Calculated properties

With r2SCAN, we obtain for rhombohedral EuIrGe2 [R-3m] a V/N of 19.9 A^3/atom.